{"formula": "AuAlSn", "sg": "#12", "xc": "DFT (r2SCAN)", "real part of the dielectric constant at a wavelength of 633 nm": -21, "imaginary part of the dielectric function at 633 nm": 38}
{"formula": "GdOs2GeSi", "sg": "#107", "xc": "DFT (r2SCAN)", "real part of the dielectric constant at a wavelength of 633 nm": 4.7, "imaginary part of the dielectric function at 633 nm": 10}
{"formula": "MnIr3", "sg": "#139", "xc": "DFT (r2SCAN)", "real part of the dielectric constant at a wavelength of 633 nm": -3.0, "imaginary part of the dielectric function at 633 nm": 43}
{"formula": "CaMgAg4", "sg": "#12", "xc": "DFT (r2SCAN)", "real part of the dielectric constant at a wavelength of 633 nm": -14, "imaginary part of the dielectric function at 633 nm": 8.2}
{"formula": "HfAu8Zn2", "sg": "#12", "xc": "DFT (r2SCAN)", "real part of the dielectric constant at a wavelength of 633 nm": -11, "imaginary part of the dielectric function at 633 nm": 27}
{"formula": "Sc2ZrSe", "sg": "#63", "xc": "DFT (r2SCAN)", "real part of the dielectric constant at a wavelength of 633 nm": 4.5, "imaginary part of the dielectric function at 633 nm": 17}
{"formula": "ScMo3B4", "sg": "#38", "xc": "DFT (r2SCAN)", "real part of the dielectric constant at a wavelength of 633 nm": -0.87, "imaginary part of the dielectric function at 633 nm": 26}
{"formula": "SrMg6Sn6", "sg": "#71", "xc": "DFT (r2SCAN)", "real part of the dielectric constant at a wavelength of 633 nm": -1.5, "imaginary part of the dielectric function at 633 nm": 32}
{"formula": "HfZrCS", "sg": "P-3m1", "xc": "DFT (r2SCAN)", "real part of the dielectric constant at a wavelength of 633 nm": -1.4, "imaginary part of the dielectric function at 633 nm": 11}
{"formula": "YCuGa3", "sg": "#107", "xc": "DFT (r2SCAN)", "real part of the dielectric constant at a wavelength of 633 nm": 6.6, "imaginary part of the dielectric function at 633 nm": 36}
{"formula": "MoNi2Pt2", "sg": "#12", "xc": "DFT (r2SCAN)", "real part of the dielectric constant at a wavelength of 633 nm": -2.2, "imaginary part of the dielectric function at 633 nm": 47}
{"formula": "zinc-blende indium monobismuthide", "xc": "r²SCAN+rVV10", "real part of the dielectric constant at a wavelength of 633 nm": 5.7, "imaginary part of the dielectric function at 633 nm": 13}
{"formula": "Zr2TaRh", "sg": "#123", "xc": "DFT (r2SCAN)", "real part of the dielectric constant at a wavelength of 633 nm": -5.9, "imaginary part of the dielectric function at 633 nm": 21}
{"formula": "Rh4Zn2GaGe", "sg": "#123", "xc": "DFT (r2SCAN)", "real part of the dielectric constant at a wavelength of 633 nm": 4.2, "imaginary part of the dielectric function at 633 nm": 18}
{"formula": "BaMg6Ga2", "sg": "#123", "xc": "DFT (r2SCAN)", "real part of the dielectric constant at a wavelength of 633 nm": -12, "imaginary part of the dielectric function at 633 nm": 22}
{"formula": "ordered Ti2In0.5Ga2.5", "sg": "#83", "xc": "DFT (r2SCAN)", "real part of the dielectric constant at a wavelength of 633 nm": 4.1, "imaginary part of the dielectric function at 633 nm": 19}
{"formula": "Sc3Mo2Si3", "sg": "#193", "xc": "DFT (r2SCAN)", "real part of the dielectric constant at a wavelength of 633 nm": 0.39, "imaginary part of the dielectric function at 633 nm": 22}
{"formula": "ordered YMg0.2Zn0.8", "sg": "#123", "xc": "DFT (r2SCAN)", "real part of the dielectric constant at a wavelength of 633 nm": 0.74, "imaginary part of the dielectric function at 633 nm": 17}
{"formula": "BaGa2As", "sg": "#8", "xc": "r²SCAN+rVV10", "real part of the dielectric constant at a wavelength of 633 nm": 13, "imaginary part of the dielectric function at 633 nm": 18}
{"formula": "Rh2Se", "sg": "#63", "xc": "r²SCAN+rVV10", "real part of the dielectric constant at a wavelength of 633 nm": 1.1, "imaginary part of the dielectric function at 633 nm": 24}
{"formula": "LaNiP2", "sg": "#119", "xc": "DFT (r2SCAN)", "real part of the dielectric constant at a wavelength of 633 nm": 6.5, "imaginary part of the dielectric function at 633 nm": 12}
{"formula": "Mg8AuGa2", "sg": "#71", "xc": "DFT (r2SCAN)", "real part of the dielectric constant at a wavelength of 633 nm": -18, "imaginary part of the dielectric function at 633 nm": 38}
{"formula": "Ho3Pd2Ga9", "sg": "#71", "xc": "DFT (r2SCAN)", "real part of the dielectric constant at a wavelength of 633 nm": 0.69, "imaginary part of the dielectric function at 633 nm": 36}
{"formula": "lanthanum tristannide", "sg": "#194", "xc": "DFT (r2SCAN)", "real part of the dielectric constant at a wavelength of 633 nm": -12, "imaginary part of the dielectric function at 633 nm": 24}